Computed values

Task: estimate the DFT-PBE result for niobium pentoxide (space group I4/mmm).
Answer: unit cell volume (Z = 2) 267.6 Å³

Q: What does r2SCAN+rVV10 give for CuMg$_8$Cd$_{16}$Zn$_7$Se$_{32}$ (space group C2)?
A: The conventional cell volume (128 atoms) is 3342 Å³.